1. K2Sn(NH2)6 (No. 148): r2SCAN valence-band separation Ev1 − Ev2 0.00 eV
2. Na3B3O5(OH)2 (No. 62): r2SCAN valence-band separation Ev1 − Ev2 0.00 eV
3. Zn2SiS4 (I-42m): r2SCAN valence-band separation Ev1 − Ev2 0.56 eV
4. K2NaCa2TiSi7O19(OH) (P-1): r2SCAN valence-band separation Ev1 − Ev2 0.00 eV
5. YBi3O4Cl4 (No. 25): r2SCAN+rVV10 valence-band separation Ev1 − Ev2 0.18 eV
6. K2GeBr2Cl2 (No. 139): r2SCAN+rVV10 valence-band separation Ev1 − Ev2 2.14 eV
7. NaGaO2 (No. 166): r2SCAN valence-band separation Ev1 − Ev2 0.07 eV
8. (NO2)BiF6 (No. 65): r2SCAN+rVV10 valence-band separation Ev1 − Ev2 0.02 eV
9. RbBiZn2Br8 (No. 148): r2SCAN+rVV10 valence-band separation Ev1 − Ev2 0.18 eV
10. SrNpN3 (C2/m): r2SCAN valence-band separation Ev1 − Ev2 0.31 eV
11. K2TbDyS4 (No. 10): r2SCAN+rVV10 valence-band separation Ev1 − Ev2 0.00 eV
12. NaLiScCl5 (C2/c): r2SCAN+rVV10 valence-band separation Ev1 − Ev2 0.00 eV
13. Rb2PbZnF6 (No. 225): r2SCAN valence-band separation Ev1 − Ev2 1.36 eV
14. GaI2Cl (No. 2): r2SCAN+rVV10 valence-band separation Ev1 − Ev2 0.15 eV
15. K2HfF6 (No. 225): r2SCAN valence-band separation Ev1 − Ev2 0.00 eV
16. Ge2OF4 (No. 9): r2SCAN+rVV10 valence-band separation Ev1 − Ev2 0.16 eV
17. AcMg3P3 (No. 148): r2SCAN+rVV10 valence-band separation Ev1 − Ev2 0.02 eV
18. Li2SmHoTe4 (No. 10): r2SCAN+rVV10 valence-band separation Ev1 − Ev2 0.01 eV
19. Rb2SbO(OH)5 (No. 2): r2SCAN valence-band separation Ev1 − Ev2 0.04 eV
20. Rb2LiAsS4 (No. 70): r2SCAN+rVV10 valence-band separation Ev1 − Ev2 0.00 eV
21. Cs2Li2GeS4 (No. 2): r2SCAN+rVV10 valence-band separation Ev1 − Ev2 0.03 eV
22. RbPaAs2O6 (R-3): r2SCAN valence-band separation Ev1 − Ev2 0.14 eV
23. C2H4F2O6Pb2S2 (No. 15): r2SCAN+rVV10 valence-band separation Ev1 − Ev2 0.03 eV
24. Ba2TbTaO6 (No. 225): r2SCAN valence-band separation Ev1 − Ev2 0.00 eV
25. KCaSbI6 (P312): r2SCAN+rVV10 valence-band separation Ev1 − Ev2 0.22 eV
26. ZrMoO5 (C2/c): r2SCAN valence-band separation Ev1 − Ev2 0.42 eV
27. KNaNdNbO5 (No. 129): r2SCAN valence-band separation Ev1 − Ev2 0.39 eV
28. LaSeF (No. 194): r2SCAN+rVV10 valence-band separation Ev1 − Ev2 0.00 eV
29. Ag2HgSnSeS3 (Cm): r2SCAN+rVV10 valence-band separation Ev1 − Ev2 0.03 eV